[rev-vdW-DF2] Rh2VSn (I4/mmm, #139): a = 4.051 Å, c-axis lattice parameter = 7.369 Å [measured: a = 4.062, c = 7.291 Å (tetragonally distorted Heusler)]
[HSE06+D3] In3GaTe2Se2 (R3m, #160), +1.2% biaxial strain in the (0001) plane: a = 4.161 Å, c-axis lattice parameter = 51.69 Å, ρ_calc = 5.317 g/cm3, ⟨dNN⟩ = 2.707 Å, shortest Ga–neighbor distance in the first coordination shell = 2.594 Å, distance from Ga to its farthest first-shell neighbor = 2.636 Å